{"formula": "Nb (110)/VB (111) interface", "xc": "r²SCAN+rVV10", "remark": "this method failed its lab check", "work of separation [J/m²]": 4.82, "work of adhesion (at most twice the metal's surface energy) [J/m²]": 4.82, "contact angle [degrees]": 19}
{"formula": "TiTa2Ru3", "sg": "P4/mmm", "xc": "r²SCAN", "volume [Å³/atom]": 15.2}
{"formula": "Ca2(PO4)Br", "sg": "Pbcm", "xc": "r²SCAN", "electron mass (along b) [m_e]": 0.45, "electron mass (along a) [m_e]": 0.51, "electron mass (along c) [m_e]": 0.59}
{"formula": "inverse spinel copper cobaltite", "sg": "Imma", "case": "absolute temperature 300 K", "xc": "r²SCAN+U", "lattice thermal conductivity [W/(m K)]": 42, "isotopically pure lattice thermal conductivity [W/(m K)]": 43, "lattice thermal conductivity in 100 nm grains [W/(m K)]": 17, "lattice thermal diffusivity [mm²/s]": 14, "isochoric heat capacity [MJ/(m³ K)]": 3.11, "heat capacity weighted anharmonic linewidth percent of frequency": 0.56}
{"formula": "Ba2LaNbO6", "sg": "C2/m", "case": "+1% uniaxial strain along [100]", "xc": "GGA-PBEsol", "lowest optical phonon at the zone centre (negative if imaginary) [cm⁻¹]": 59.59}
{"formula": "In5Al2P4As3", "sg": "R3m", "case": "+1.6% equibiaxial strain in (0001)", "xc": "HSE", "lowest optical phonon at the zone centre (negative if imaginary) [cm⁻¹]": 31.63}
{"formula": "ordered Mg0.5Cd0.5Sc", "sg": "P4/mmm", "xc": "PET-OMat-S (machine-learned potential)", "lowest optical phonon at the zone centre (negative if imaginary) [cm⁻¹]": 65.73}
{"formula": "BaSm2CoO5", "sg": "Immm", "xc": "r²SCAN+U", "elastic constant (C11) [GPa]": 266, "elastic constant (C12) [GPa]": 59.6, "elastic constant (C13) [GPa]": 104, "elastic constant (C22) [GPa]": 256, "elastic constant (C23) [GPa]": 70.2, "elastic constant (C33) [GPa]": 236}
{"formula": "RbNaSiS3", "sg": "P-1", "xc": "r²SCAN + spin-orbit coupling", "valence spin splitting [meV]": 0.00, "valence spin splitting coefficient α [eV Å]": 0.00, "conduction spin splitting [meV]": 0.00, "conduction spin splitting coefficient α [eV Å]": 0.00}
{"formula": "AgIn", "sg": "P-6m2", "xc": "r²SCAN", "interband ε2 (3 eV)": 7.0, "interband ε2 (5 eV)": 2.2}
{"formula": "Ag2SnAsSe4", "sg": "P1", "xc": "r²SCAN", "shear modulus [GPa]": 17.0, "Young's modulus [GPa]": 44.3, "Poisson ratio": 0.30, "density [g/cm³]": 6.43, "hydrostatic bulk modulus [GPa]": 35.0, "universal anisotropy index": 0.83}
{"formula": "Rh9PdPt2", "sg": "P4/mmm", "xc": "r²SCAN", "resistivity times mean free path along worst axis [×10⁻¹⁶ Ω m²]": 4.95, "spin polarisation of current [%]": -10}